| compound | symmetry | system | functional | result |
|---|---|---|---|---|
| Ca3.75Sr1.25Si3 | I4/mcm | disordered solid solution | r2SCAN | alloy mixing energy E_mix 12.4 meV atom⁻¹; Ω (regular solution model) 0.105 eV per shared site; volumetric mass density 2.53 g/cc; unit-cell volume increase over the Vegard value 0.1 % |
| Bi2Te2.667Se0.333 | R-3m | disordered solid solution | r²SCAN+rVV10 | alloy mixing energy E_mix 4.7 meV atom⁻¹; Ω (regular solution model) 0.079 eV per shared site; volumetric mass density 7.58 g/cc; unit-cell volume increase over the Vegard value 0.1 % |
| Ge0.107Sn0.893S | Pnma | disordered solid solution | r²SCAN+rVV10 | alloy mixing energy E_mix 2.4 meV atom⁻¹; Ω (regular solution model) 0.050 eV per shared site; volumetric mass density 5.00 g/cc; unit-cell volume increase over the Vegard value 0.2 % |
| Sc0.75Mn0.25S | Fm-3m | disordered solid solution | r2SCAN | alloy mixing energy E_mix 14.2 meV atom⁻¹; Ω (regular solution model) 0.152 eV per shared site; volumetric mass density 3.76 g/cc; unit-cell volume increase over the Vegard value 0.0 % |
| Nb0.5Al0.5B2 | P6/mmm | random alloy | r2SCAN | alloy mixing energy E_mix 5.3 meV atom⁻¹; Ω (regular solution model) 0.064 eV per shared site; volumetric mass density 5.09 g/cc; unit-cell volume increase over the Vegard value 0.3 % |
| ZnTe0.889Se0.111 | F-43m | disordered solid solution | r²SCAN+rVV10 | alloy mixing energy E_mix 7.0 meV atom⁻¹; Ω (regular solution model) 0.143 eV per shared site; volumetric mass density 5.68 g/cc; unit-cell volume increase over the Vegard value -0.1 % |
| ScCo0.75Pt0.25Si | Pnma | disordered solid solution | r2SCAN | alloy mixing energy E_mix 7.8 meV atom⁻¹; Ω (regular solution model) 0.125 eV per shared site; net magnetic spin moment μ_spin 0.00 μ_B/atom; volumetric mass density 6.10 g/cc; unit-cell volume increase over the Vegard value 0.4 % |
| CdGe0.375Si0.625As2 | I-42d | disordered solid solution | r²SCAN+rVV10 | alloy mixing energy E_mix 0.8 meV atom⁻¹; Ω (regular solution model) 0.013 eV per shared site; volumetric mass density 5.28 g/cc; unit-cell volume increase over the Vegard value 0.0 % |
| BaFe0.5Ir1.5P2 | I4/mmm | random alloy | r2SCAN | alloy mixing energy E_mix -0.1 meV atom⁻¹; Ω (regular solution model) -0.001 eV per shared site; net magnetic spin moment μ_spin 0.00 μ_B/atom; volumetric mass density 8.76 g/cc; unit-cell volume increase over the Vegard value -1.3 % |
| Mg0.111Zn0.889Te | F-43m | random alloy | r²SCAN+rVV10 | alloy mixing energy E_mix 7.0 meV atom⁻¹; Ω (regular solution model) 0.141 eV per shared site; volumetric mass density 5.46 g/cc; unit-cell volume increase over the Vegard value 0.0 % |
| Ni0.875Cu0.125WO4 | P2/c | disordered solid solution | r²SCAN+U | alloy mixing energy E_mix 3.3 meV atom⁻¹; Ω (regular solution model) 0.183 eV per shared site; net magnetic spin moment μ_spin 0.00 μ_B/atom; volumetric mass density 7.92 g/cc; unit-cell volume increase over the Vegard value -0.5 % |